Computed values

crystal  space group  method  distance to the next valence band [eV]
pyrite-type CdS2  Pa-3  r²SCAN  0.00
orthorhombic Ba$_{2}$MgTe$_{3}$  Pnma, orthorhombic  r²SCAN+rVV10  0.00
orthorhombic Ba$_{3}$Al$_{2}$P$_{4}$  Pnma, orthorhombic  r²SCAN+rVV10  0.00
hexagonal DyZn$_{3}$P$_{3}$  P6$_{3}$/mmc, hexagonal  r²SCAN  0.00